Computed values

When H migration by the interstitial mechanism in BN [P63/mmc] (hexagonal, charge -1) is calculated with HSE06 hybrid DFT, the (0 0 1) in-plane migration barrier is 0.39 eV.